First-principles data

| Formula | Symmetry | Functional | Calculated spin-resolved band gap (one channel) [eV] |
|---|---|---|---|
| Ag3MoBr6Cl2 | C2/m | HSE06 hybrid DFT | 1.63 |
| Ca4Th3UN8 | R-3m | HSE06 hybrid DFT | 2.25 |
| potassium manganese rhenium oxide (K3MnRe2O9) | P-3m1 | HSE06 hybrid DFT | 2.11 |